Calculated properties

According to PBEsol, germania [P6422] has a unit cell volume (Z = 3) of 150.5 Å³ and a volume per atom of 16.72 Å³.
At the r2SCAN+rVV10 level, Bi2Sc4Se9 [C2/m] shows a unit cell volume of 792.3 Å³ and a number of formula units Z of 2.
At the r2SCAN+U level, monoclinic iron(III) sulfate shows a conventional cell volume of 835.0 Å³ and a number of formula units Z of 4.
At the r2SCAN+rVV10 level, AsCdRb [P4/nmm] shows a cell volume V (Z = 2) of 172.9 Å³ and a volume per atom of 28.81 Å³.
According to r2SCAN+rVV10, Cl6Cs4Sr [R-3c] has a unit cell volume (hexagonal axes) of 2457 Å³, a number of atoms in the cell of 66 and a volume per atom of 37.23 Å³.
At the PET-OMat-S (machine-learned potential) level, AsGa3N2 [P3m1] shows a unit cell volume of 91.06 Å³, a number of formula units Z of 1 and a volume per atom of 15.18 Å³.
At the r2SCAN+rVV10 level, TiCCl4F4 [P-1] shows a cell volume V of 381.8 Å³ and a number of formula units Z of 2.
At the r2SCAN level, Fe5Co9NiSi5 [P21] shows a conventional cell volume (40 atoms) of 439.6 Å³.
At the PBEsol level, AlCu [R-3m] shows a unit cell volume (hexagonal axes, Z = 3) of 80.43 Å³.
According to PBEsol, C2Cr3Mn3Zn2 [P-4m2] (remark: doubtful) has a volume of the unit cell of 111.4 Å³ and a number of formula units Z of 1.
At the PET-OMAD-S (machine-learned potential) level, Si4Ta4Ti3Zr [Amm2] shows a unit-cell volume of 400.1 Å³ and a number of formula units Z of 2.
According to r2SCAN, FeSiY [P4/nmm] has a conventional cell volume of 105.4 Å³ and a number of formula units Z of 2.
At the PBEsol level, NiAs-type VP [P63/mmc] shows a unit cell volume (Z = 2) of 51.49 Å³.
According to LAK, HgMg4O5 [I4/m] has a cell volume V of 213.8 Å³, a number of atoms in the cell of 20 and a volume per atom of 10.69 Å³.
At the PET-OMAD-S (machine-learned potential) level, BrHIn [C2/m] (remark: doubtful: it relaxed to a cell whose proportions differ from the given one's by over 8%) shows a volume of the unit cell of 314.0 Å³, a number of atoms in the cell of 12 and a volume per atom of 26.17 Å³.
According to r2SCAN+rVV10, Li3N [P6/mmm] has a conventional cell volume (Z = 1) of 43.32 Å³.
At the PBEsol level, KH [R3m] shows a cell volume (hexagonal axes, Z = 6) of 262.3 Å³.
At the CHGNet 0.3.0 (machine-learned potential) level, Al2PSb [P3m1] shows a volume of the conventional unit cell of 97.87 Å³, a number of formula units Z of 1 and a volume per atom of 24.47 Å³.
At the r2SCAN+rVV10 level, Cu4GeP8 [I41/a] shows a unit-cell volume (52 atoms) of 850.2 Å³ and a volume per atom of 16.35 Å³.
At the PET-MAD-S 1.6+D3(BJ) (machine-learned potential) level, wurtzite gallium arsenide shows a unit-cell volume (Z = 2) of 89.86 Å³ and a volume per atom of 22.46 Å³.
According to PBEsol, Cs2La2Bi2Se [I4/mmm] (remark: doubtful: it relaxed to a cell whose proportions differ from the given one's by over 8%) has a cell volume V (14 atoms) of 620.6 Å³.
According to PBEsol+SOC, rock-salt barium selenide [Fm-3m] has a volume of the unit cell (8 atoms) of 280.9 Å³.
According to PBE, GeSiTi [F222] has a conventional cell volume (24 atoms) of 363.6 Å³.
At the r2SCAN+rVV10 level, BEr4Te3 [Cmmm] shows a unit cell volume (Z = 2) of 413.1 Å³.
According to SCAN, AlHgIrTi [F-43m] has a conventional cell volume of 250.6 Å³, a number of formula units Z of 4 and a volume per atom of 15.66 Å³.
According to PBEsol, GdPd [Cmcm] has a volume of the conventional unit cell (Z = 4) of 176.5 Å³ and a volume per atom of 22.06 Å³.
According to PET-OMat-S (machine-learned potential), AuHfZn2 [F-43m] has a unit-cell volume (Z = 4) of 273.5 Å³ and a volume per atom of 17.09 Å³.
At the r2SCAN+rVV10 level, BaBi2Pb2 [I4/mmm] shows a unit cell volume (10 atoms) of 364.2 Å³.
At the LDA level, Si5GeSn4 [I-4m2] shows a unit-cell volume (20 atoms) of 495.8 Å³.
At the r2SCAN level, wurtzstannite copper zinc silicon selenide shows a unit cell volume of 338.1 Å³ and a number of atoms in the cell of 16.
According to r2SCAN+rVV10, C10H10N4 [P-1] has a volume of the unit cell (Z = 1) of 212.6 Å³.
At the PET-OMAD-S (machine-learned potential) level, HfMgO5Si [Cc] shows a unit cell volume of 388.4 Å³ and a number of formula units Z of 4.